## Ca2P2S6 (C2/m)
r2SCAN+rVV10 results
mean atoms-in-molecules (AIM) basin volume for Ca: 13.5 Å3
mean atoms-in-molecules (AIM) basin volume for P: 10.8 Å3
mean atoms-in-molecules (AIM) basin volume for S: 32.2 Å3

## O12 Sb6 W1 (No. 148)
PBEsol results
remark: doubtful
me*: 0.96 m_0